{"formula": "BaLuSi4N7", "sg": "P63mc", "xc": "r²SCAN", "basal-plane hole effective mass [m₀]": 7.4, "c-axis hole mass m_h,c [m₀]": 0.81}
{"formula": "orthorhombic NbI2F2", "sg": "Immm", "xc": "r²SCAN+rVV10", "hole effective mass along the a axis [m₀]": 1.6, "c-axis hole mass m_h,c [m₀]": 2.3}
{"formula": "monoclinic C12H17ClFNO", "sg": "P2_1", "xc": "r²SCAN+rVV10", "hole effective mass along b [m₀]": 9.5}
{"formula": "triclinic C9H10ClNO", "sg": "P-1", "xc": "r²SCAN+rVV10", "hole effective mass at 9 degrees from the crystallographic a direction [m₀]": 2.5, "hole band mass in a direction inclined at 16° to [001] [m₀]": 8.9, "effective mass of holes at 6° to the ac-plane normal [m₀]": 42}
{"formula": "orthorhombic K2NaAlP2", "sg": "Ibam", "xc": "r²SCAN+rVV10", "c-axis hole mass m_h,c [m₀]": 0.95, "hole effective mass along the a axis [m₀]": 2.4}
{"formula": "Sr2BeHfS5", "sg": "Cmc21", "xc": "r²SCAN", "c-axis hole mass m_h,c [m₀]": 1.2, "hole effective mass along the a axis [m₀]": 1.5, "hole effective mass along b [m₀]": 2.0}
{"formula": "orthorhombic MnIn2O5", "sg": "Pnma", "xc": "r²SCAN+U", "hole effective mass along b [m₀]": 0.32, "c-axis hole mass m_h,c [m₀]": 17}
{"formula": "monoclinic Na2SeO3", "sg": "P2_1/c", "xc": "r²SCAN", "hole effective mass at 10° from the c* axis [m₀]": 2.4, "hole effective mass along b [m₀]": 3.5, "hole effective mass at 10 degrees from the crystallographic a direction [m₀]": 3.5}
{"formula": "rhombohedral MnTiO3", "sg": "R-3c", "xc": "r²SCAN+U", "basal-plane hole effective mass [m₀]": 6.1, "c-axis hole mass m_h,c [m₀]": 6.6}
{"formula": "KMgMoF6", "sg": "Imma", "xc": "r²SCAN+U", "hole effective mass along b [m₀]": 1.4, "hole effective mass along the a axis [m₀]": 49}
{"formula": "Ta2CoIrSn2", "sg": "Pm", "xc": "r²SCAN", "hole effective mass along b [m₀]": 0.98, "hole effective mass along the a axis [m₀]": 1.2, "hole effective mass perpendicular to the ab plane [m₀]": 2.5}
{"formula": "monoclinic FeHCl4", "sg": "P2_1/m", "xc": "r²SCAN+U+rVV10", "valence-band hole effective mass at an angle of 24° to the reciprocal axis a* [m₀]": 7.2, "hole effective mass along b [m₀]": 9.0, "hole effective mass along a direction 3° from [10−1] [m₀]": 11}
{"formula": "monoclinic Tl2(SeH)I", "sg": "P2_1/m", "xc": "r²SCAN+rVV10", "hole effective mass along b [m₀]": 0.36, "hole band mass in a direction inclined at 6° to [001] [m₀]": 0.47, "valence-band hole effective mass at an angle of 6° to the reciprocal axis a* [m₀]": 1.8}
{"formula": "KTi2Br8", "sg": "P-1", "xc": "r²SCAN+U+rVV10", "hole effective mass along [110] [m₀]": 5.6}
{"formula": "orthorhombic Ag2HgSF2", "sg": "Cmcm", "xc": "r²SCAN", "c-axis hole mass m_h,c [m₀]": 1.1, "hole effective mass along the a axis [m₀]": 1.5, "hole effective mass along b [m₀]": 6.2}
{"formula": "tetragonal RbK2IF8", "sg": "I-4m2", "xc": "r²SCAN", "basal-plane hole effective mass [m₀]": 7.7}